DFT results

Zn2C (P-3m1)
functional: r2SCAN
conventional cell volume (3 atoms): 38.13 Å³

BaRu (P6_3/mmc)
functional: TM
unit cell volume (4 atoms): 116.8 Å³